Calculations on Cs$_{3}$H$_{5}$Mg [I4/mcm] with r²SCAN yield a Fröhlich-model mass m* of valence-band holes of 0.89 m_0 and an electron Fröhlich mass of 1.0 m_0. Calculations on spinel Ga$_{2}$O$_{4}$Zn with r²SCAN yield a Fröhlich-model mass m* of valence-band holes of 2.4 m_0 and an electron Fröhlich mass of 0.27 m_0.